SevenNet-l3i5 (machine-learned potential) predicts that petedunnite (CaZnSi2O6) (C2/c) has a unit cell volume (Z = 4) of 462.6 Å³. PET-OMAD-S (machine-learned potential) gives Y4SiPTe2 (Imma) a unit cell volume (Z = 4) of 818.0 Å³. GGA-PBEsol gives CaAcIn (P63/mmc) a unit cell volume of 200.5 Å³, a number of formula units Z of 2 and a volume per atom of 33.42 Å³. LDA predicts that RbNaRhF6 (P312) has a unit cell volume (Z = 1) of 151.0 Å³. MACE-MPA-0 (machine-learned potential) gives GaAlS3 (Cm) a unit cell volume (20 atoms) of 393.0 Å³. LDA predicts that ZrSiGeO6 (P2) has a unit cell volume (9 atoms) of 161.6 Å³. r2SCAN+D4 gives ZrS3 (zirconium trisulfide) (P21/m) a unit cell volume (Z = 2) of 168.9 Å³. LDA gives LaCdIn2Al4 (P4/mmm) a unit cell volume (8 atoms) of 175.4 Å³. r²SCAN predicts that TaNbN2 (Pmm2) has a unit cell volume of 43.28 Å³ and a number of formula units Z of 1. r²SCAN predicts that L21 ScPd2Al has a unit cell volume (16 atoms) of 255.1 Å³. GGA-PBE gives Ba2IrGa (Amm2) a unit cell volume of 263.9 Å³, a number of atoms in the cell of 8 and a volume per atom of 32.99 Å³. r²SCAN predicts that CsCl-type RhIn (Pm-3m) has a unit cell volume (Z = 1) of 33.13 Å³. r²SCAN gives SiC (P63/mmc) a unit cell volume of 33.25 Å³, a number of atoms in the cell of 4 and a volume per atom of 8.312 Å³. r²SCAN predicts that Mg2CoRhSb2 (Ibam) has a unit cell volume of 454.3 Å³ and a number of formula units Z of 4. r²SCAN gives ScTiN2 (R-3m) a unit cell volume (hexagonal axes) of 247.9 Å³, a number of formula units Z of 6 and a volume per atom of 10.33 Å³. r²SCAN gives K3VO4·7H2O (P21) a unit cell volume (58 atoms) of 609.0 Å³. r²SCAN predicts that Mn3FeNi2 (P4/mmm) has a unit cell volume (Z = 1) of 76.04 Å³. optB88-vdW predicts that BaMg2SeS2 (Immm) has a unit cell volume of 299.2 Å³ and a number of formula units Z of 2. r2SCAN+U predicts that Ni3MnSc4O12 (P-1) has a unit cell volume (Z = 1) of 194.8 Å³. r2SCAN+U gives Li4MnW3O12 (P1) a unit cell volume (20 atoms) of 210.0 Å³. GGA-PBEsol predicts that KNiS6I (P312) has a unit cell volume of 230.9 Å³, a number of formula units Z of 1 and a volume per atom of 25.65 Å³. GGA-PBE predicts that V2Co3RhGa2 (P-4m2) has a unit cell volume (8 atoms) of 100.2 Å³. r2SCAN+U+rVV10 predicts that NaCu2HgCl6 (C2/c) has a unit cell volume of 943.2 Å³ and a number of atoms in the cell of 40. MACE-MPA-0+D3(BJ) (machine-learned potential) gives InGa6As7 (R3) a unit cell volume (hexagonal axes, Z = 3) of 993.1 Å³. GGA-PBE predicts that K2AlBZrO6 (R3m) has a unit cell volume (hexagonal axes) of 481.6 Å³ and a number of atoms in the cell of 33. PET-OMAD-S (machine-learned potential) gives Mg2CdSe2S (Cmc21) a unit cell volume of 613.8 Å³ and a number of formula units Z of 4. SevenNet-0 (machine-learned potential) predicts that Ti5VPb2O (Cm) has a unit cell volume (Z = 2) of 298.5 Å³. LDA gives Cu2In2STeSe2 (C2) a unit cell volume (16 atoms) of 380.4 Å³ and a volume per atom of 23.77 Å³. GGA-PBEsol gives CuSe3Br (Pmna) a unit cell volume (20 atoms) of 493.0 Å³. rev-vdW-DF2 predicts that 1T-hafnium disulphide (P-3m1) has a unit cell volume (Z = 1) of 65.85 Å³. r2SCAN+rVV10 gives NaHgPS4 (I-4) a unit cell volume (Z = 2) of 366.2 Å³. r2SCAN+rVV10 predicts that ordered MgTe0.25Se0.75 (Pmn21) has a unit cell volume of 443.7 Å³ and a number of atoms in the cell of 16.